Simulation summary

Q: What does r²SCAN give for SrMg2Cu2Sn2 [R-3m, no. 166]?
A: The shear modulus of elasticity is 36.3 GPa, the E-modulus is 85.4 GPa, the Poisson's coefficient ν is 0.18, the density ρ is 5.29 g/cm³, the inverse volume compressibility is 43.2 GPa and the universal elastic anisotropy index is 1.0.

Task: estimate the r²SCAN result for CsCl-type YZn.
Answer: shear modulus of elasticity 38 GPa and E-modulus 96 GPa

Q: What does r2SCAN+rVV10 give for ordered CdSe0.2S0.8 [R3m, no. 160]?
A: The shear modulus of elasticity is 15.7 GPa, the E-modulus is 43.3 GPa, the Poisson's coefficient ν is 0.38, the density ρ is 4.98 g/cm³, the inverse volume compressibility is 61.0 GPa and the universal elastic anisotropy index is 1.5.

Task: estimate the r2SCAN+rVV10 result for KMgBr3 [Pnma, no. 62].
Answer: shear modulus of elasticity 14 GPa and E-modulus 35 GPa

Task: estimate the r²SCAN result for Cu3Ge [P6_3/mmc, no. 194].
Answer: shear modulus of elasticity 51 GPa and E-modulus 137 GPa

Q: What does r2SCAN+rVV10 give for ScZrTe4 [P2/m, no. 10]?
A: The shear modulus of elasticity is 14.8 GPa, the E-modulus is 38.2 GPa, the Poisson's coefficient ν is 0.29, the density ρ is 5.86 g/cm³, the inverse volume compressibility is 29.2 GPa and the universal elastic anisotropy index is 1.2.

Q: What does r2SCAN+rVV10 give for Bi2Te3-type In2Te3 [R-3m]?
A: The shear modulus of elasticity is 17 GPa and the E-modulus is 43 GPa.

Task: estimate the r²SCAN result for RhV3O9 [C2/c, no. 15].
Answer: shear modulus of elasticity 27.9 GPa, E-modulus 69.5 GPa, Poisson's coefficient ν 0.25, density ρ 3.39 g/cm³, inverse volume compressibility 43.4 GPa and universal elastic anisotropy index 0.79

Q: What does r²SCAN give for Sc2SnO [Pnma, no. 62]?
A: The shear modulus of elasticity is 38.0 GPa, the E-modulus is 98.4 GPa, the Poisson's coefficient ν is 0.29, the density ρ is 4.79 g/cm³, the inverse volume compressibility is 79.5 GPa and the universal elastic anisotropy index is 0.22.

Task: estimate the GGA-PBEsol result for PrCd3 [Fm-3m, no. 225].
Answer: shear modulus of elasticity 26 GPa and E-modulus 70 GPa

Q: What does r²SCAN give for Ti3Mo2Tc2 [R-3m]?
A: The shear modulus of elasticity is 94 GPa and the E-modulus is 244 GPa.

Q: What does r²SCAN give for W2MnB4 [Immm, no. 71]?
A: The shear modulus of elasticity is 176 GPa and the E-modulus is 436 GPa.